DFT results

compound  space group  system  functional  remark  result
Ba2LaTaO6  R-3  neutral La_Ba, 30-atom simulation cell  hybrid DFT (HSE06)  doubtful  net spin magnetic moment per cell 1 μB
YAg3Te3  R-3  -  hybrid DFT (HSE06)  -  computed Eg 1.78 eV